NiMn2O4 [Imma], start: HSE06 / G0W0 from HSE06 / QP energy gap Eg from HSE06-based G0W0: 1.81 eV / minimum spin-conserving direct band gap (HSE06+G0W0): 2.07 eV / CBM exchange splitting (G0W0, HSE06 starting point): 0.92 eV / VBM spin splitting (G0W0, HSE06 starting point): 0.38 eV